First-principles data

formula & space group & method & result \\
\hline
NaBiF4 & R-3m & PBE & density 5.40 g/cm³; energy above competing phases 46 meV/atom; cohesive energy 3.89 eV/atom \\
ZnGdNaS3 & Cmcm, no. 63 & PBE & density 4.05 g/cm³; cohesive energy 3.94 eV/atom \\
ZnThPN & P4/nmm, no. 129 & r2SCAN & density 7.88 g/cm³; energy above competing phases 31 meV/atom; cohesive energy 5.22 eV/atom \\
Na2LiPdH6 & Fm-3m & r2SCAN & density 2.82 g/cm³; cohesive energy 2.43 eV/atom; states at Fermi level 0.231 per eV per atom \\